DFT results

Crystal	Space group	Method	Adsorption energy of whole H2 in r2SCAN [eV]
(100) Nd7Se8 surface	Fm-3m	r2SCAN	-0.13